Computed values

RuTa8 in I4/mmm / r2SCAN / density of states at the Fermi level with spin-orbit coupling: 0.95 per eV per atom / SOC-corrected cohesive energy: 7.51 eV/atom
SmCoSb2 in P4/nmm / r2SCAN (remark: 4f levels left out) / density of states at the Fermi level with spin-orbit coupling: 0.40 per eV per atom
SnGaAg2 in P4/mmm / r2SCAN / density of states at the Fermi level with spin-orbit coupling: 0.30 per eV per atom
ZrSb in P63/mmc / r²SCAN+rVV10 / density of states at the Fermi level with spin-orbit coupling: 0.40 per eV per atom
Ba2IrPt3Ge4 in P-4m2 / r2SCAN / density of states at the Fermi level with spin-orbit coupling: 0.52 per eV per atom
Sn2FeTa6 in P-62m / r2SCAN / density of states at the Fermi level with spin-orbit coupling: 0.56 per eV per atom
Pu2MnTl3Te6 in C2/m / r²SCAN+rVV10 / density of states at the Fermi level with spin-orbit coupling: 0.45 per eV per atom
SnIr2Ca2 in Immm / r2SCAN / density of states at the Fermi level with spin-orbit coupling: 0.41 per eV per atom
GaAu2AgCa in I-4m2 / r2SCAN / density of states at the Fermi level with spin-orbit coupling: 0.35 per eV per atom
TiV14W in Cmmm / r2SCAN / density of states at the Fermi level with spin-orbit coupling: 1.39 per eV per atom / SOC-corrected cohesive energy: 4.81 eV/atom
SnPd4Ca2Si3 in P-4m2 / r2SCAN / density of states at the Fermi level with spin-orbit coupling: 0.42 per eV per atom
Rh4MgCa2Sb3 in P-4m2 / r2SCAN / density of states at the Fermi level with spin-orbit coupling: 0.57 per eV per atom
AuRhSc in P63/mmc / r2SCAN / density of states at the Fermi level with spin-orbit coupling: 0.51 per eV per atom
Ir3TaLa2 in R-3m / r2SCAN / density of states at the Fermi level with spin-orbit coupling: 0.58 per eV per atom / SOC-corrected cohesive energy: 6.48 eV/atom
Eu3IrO7 in Cmcm / r2SCAN / density of states at the Fermi level with spin-orbit coupling: 0.59 per eV per atom
YHf2Rh2 in I4/mmm / r2SCAN / density of states at the Fermi level with spin-orbit coupling: 0.93 per eV per atom / SOC-corrected cohesive energy: 6.03 eV/atom
Cu2Ni5Sb in I4/mmm / r2SCAN / density of states at the Fermi level with spin-orbit coupling: 0.64 per eV per atom
La2PtZn7 in P-4m2 / r2SCAN / density of states at the Fermi level with spin-orbit coupling: 0.62 per eV per atom / SOC-corrected cohesive energy: 2.78 eV/atom
AuSbS in P213 / r2SCAN / density of states at the Fermi level with spin-orbit coupling: 0.59 per eV per atom
Au3PdCa3 in C2/m / r2SCAN / density of states at the Fermi level with spin-orbit coupling: 0.36 per eV per atom
Hf2Se3 in R-3 / r2SCAN / density of states at the Fermi level with spin-orbit coupling: 0.35 per eV per atom
BiCeOS2 in P4/nmm / r²SCAN+rVV10 / density of states at the Fermi level with spin-orbit coupling: 0.72 per eV per atom
Au5LaSi2 in Immm / r2SCAN / density of states at the Fermi level with spin-orbit coupling: 0.32 per eV per atom
PtPd4La2Ge3 in P-4m2 / r2SCAN / density of states at the Fermi level with spin-orbit coupling: 0.56 per eV per atom
Sn2InNa6 in R-3m / r2SCAN / density of states at the Fermi level with spin-orbit coupling: 0.33 per eV per atom
TiUTlTe5 in Pmma / r²SCAN+rVV10 / density of states at the Fermi level with spin-orbit coupling: 0.30 per eV per atom
La4Pt in I4/m / r2SCAN / density of states at the Fermi level with spin-orbit coupling: 0.76 per eV per atom / SOC-corrected cohesive energy: 4.59 eV/atom
AlAu4 in Cmmm / r2SCAN / density of states at the Fermi level with spin-orbit coupling: 0.28 per eV per atom
Hf3FeAl12 in P4/mmm / r2SCAN / density of states at the Fermi level with spin-orbit coupling: 0.32 per eV per atom / SOC-corrected cohesive energy: 4.43 eV/atom
Ta3B4 in Immm / r2SCAN / density of states at the Fermi level with spin-orbit coupling: 0.24 per eV per atom / SOC-corrected cohesive energy: 7.58 eV/atom
Cu2BiF6 in C2/m / r2SCAN / density of states at the Fermi level with spin-orbit coupling: 0.35 per eV per atom
ZrCuSn in P63/mmc / r2SCAN / density of states at the Fermi level with spin-orbit coupling: 0.33 per eV per atom